DFT results

formula & space group & functional & result \\
\hline
KLaHf2S6 & C2/m & GGA-PBEsol & unit cell volume (20 atoms) 583.4 Å³ \\
Pb2SnTiO6 & P21/c & SevenNet-0+D3(BJ) (machine-learned potential) & unit cell volume (Z = 2) 259.2 Å³ \\
ordered Si$_{4}$Sn$_{2.5}$Ge$_{0.5}$C & Amm2, orthorhombic & PET-OMAD-S (machine-learned potential) & volume of the conventional unit cell 670.0 Å³; number of atoms in the cell 32 \\
rock-salt LaAs & Fm$\bar{3}$m, cubic & PET-OMAD-S (machine-learned potential) & volume of the conventional unit cell (8 atoms) 231.3 Å³; volume per atom 28.91 Å³ \\
PdCoSi$_{2}$ & P2$_{1}$, monoclinic & GGA-PBEsol & volume of the unit cell 97.43 Å³; number of formula units Z 2 \\
MgS & F-43m & WC & unit cell volume 180.6 Å³; number of atoms in the cell 8 \\
Li7F & R-3m & r2SCAN+rVV10 & unit cell volume (hexagonal axes) 815.0 Å³; number of formula units Z 6 \\
LiGaPo2 & I-42d & r2SCAN+rVV10 & unit cell volume 518.4 Å³; number of atoms in the cell 16; volume per atom 32.40 Å³ \\